| Formula | Space group | Functional | Free-carrier plasma energy without interband screening [eV] | Minimum unscreened plasma energy over polarizations [eV] | Energy of the lowest-lying plasmon [eV] | Absorptance averaged over the solar spectrum in the opaque limit [%] | Daylight transmission at 10 nm thickness [%] | Hyperbolic window width [eV] |
|---|---|---|---|---|---|---|---|---|
| Nb6 Ni1 Sn2 | #189 | r²SCAN | 2.45 | 1.83 | 18.67 | 42 | 20 | 0.00 |